SrAgAu2Zn in I-4m2; DFT-r2SCAN; volume-normalised absorption cross-section of a small spherical particle in water over 400–700 nm 32 μm²/μm³; volume-normalised absorption cross-section of a small spherical particle in water over 700–1350 nm 4.3 μm²/μm³